crystal, space group, method, result
ZrNb3O6, R-3, r²SCAN, Fröhlich α (electrons) 2.69; electron polaron stabilization energy 202 meV; hole polaron coupling constant (Froehlich alpha) 1.97; h⁺ polaron binding energy 147 meV; effective mass of the hole polaron 3.9 m₀; average longitudinal optical (LO) phonon energy 72 meV
LaTiTaO6, C2, r²SCAN, Fröhlich α (electrons) 6.57; average longitudinal optical (LO) phonon energy 71 meV
BaNd2ZnO5, I4/mcm, r²SCAN, Fröhlich α (electrons) 2.58; electron polaron stabilization energy 151 meV; polaronic electron mass 1.3 m₀; hole polaron coupling constant (Froehlich alpha) 3.33; h⁺ polaron binding energy 198 meV; effective mass of the hole polaron 3.1 m₀
CuGaTeSe, Cc, r2SCAN+rVV10 and r2SCAN, Fröhlich α (electrons) 0.099; electron polaron stabilization energy 2.7 meV; polaronic electron mass 0.080 m₀; hole polaron coupling constant (Froehlich alpha) 0.201; h⁺ polaron binding energy 5.6 meV; average longitudinal optical (LO) phonon energy 28 meV